compound  space group  method  mean distance from Sr to its 6 nearest neighbours [Å]
monoclinic SrRuPb₂O₆  P2₁/c, No. 14  r2SCAN  2.508